Simulation summary

| formula | symmetry | system | functional | surface EA [eV] |
|---|---|---|---|---|
| weberite-type Y<sub>3</sub>TaO<sub>7</sub> | C222<sub>1</sub> | (110) face, O termination above 2 O, from the bulk band edges | HSE06 | 1.9 |